[r2SCAN+rVV10] Na2Ga2GeSe6 in Fdd2: splitting of the top two valence bands = 0.00 eV
[r2SCAN] SmTmS₃ in Pnma: splitting of the top two valence bands = 0.00 eV
[r2SCAN] Sn₅O(PO₄)₆ in R3̄: splitting of the top two valence bands = 0.00 eV
[r2SCAN] Li₃AgZr₂S₆ in C2/m: splitting of the top two valence bands = 0.47 eV
[r2SCAN+rVV10] Cs3KSb2O5 in Cm: splitting of the top two valence bands = 0.55 eV
[r2SCAN] TlGa(SeO₄)₂ in C2/m: splitting of the top two valence bands = 0.26 eV
[r2SCAN] HfZr2Au4Sn4 in I-42m: splitting of the top two valence bands = 0.38 eV
[r2SCAN+rVV10] NaHg₂GaCl₄ in P1: splitting of the top two valence bands = 1.68 eV
[r2SCAN] NaLi₂CuH₄ in I4̄2m: splitting of the top two valence bands = 0.36 eV
[r2SCAN] Sn2OBrF in Cmme: splitting of the top two valence bands = 0.00 eV
[r2SCAN] CsRuInH6 in P312: splitting of the top two valence bands = 0.13 eV
[r2SCAN+rVV10] Ba₂LaAlTe₅ in Cmc2₁: splitting of the top two valence bands = 0.00 eV
[r2SCAN+rVV10] Li2BaBr4 in I-42d: splitting of the top two valence bands = 0.03 eV
[r2SCAN] MgZnTi₂O₆ in C2/c: splitting of the top two valence bands = 0.00 eV
[r2SCAN+rVV10] Rb₂CaHfTe₄ in P2/m: splitting of the top two valence bands = 0.17 eV
[r2SCAN] KMg₂ReN₄ in Pmn2₁: splitting of the top two valence bands = 0.03 eV
[r2SCAN] Ag₂CO₃ in C2/c: splitting of the top two valence bands = 0.00 eV
[r2SCAN+rVV10] Rb₃Li₃As₂ in R3̄m: splitting of the top two valence bands = 0.00 eV
[r2SCAN] Na₂BiScO₄ in P2/m: splitting of the top two valence bands = 1.65 eV